Calculated properties

Mg2CrB6 (Pbam) by r²SCAN -> states at the Fermi level 0.084 per eV per atom
Y4SnGeC (No. 63) by r²SCAN -> states at the Fermi level 0.072 per eV per atom
Sc2GeSe (No. 166) by r²SCAN -> states at the Fermi level 0.15 per eV per atom
MgRh4Ga3 (No. 166) by r²SCAN -> states at the Fermi level 0.19 per eV per atom
ScCu2Zn5 (No. 71) by r²SCAN -> states at the Fermi level 0.35 per eV per atom
Sc3Zr8 (No. 12) by r²SCAN -> states at the Fermi level 1.51 per eV per atom
Fe7Ni5 (No. 65) by r²SCAN -> states at the Fermi level 0.69 per eV per atom
La8Ga2Al (No. 12) by r²SCAN -> states at the Fermi level 0.79 per eV per atom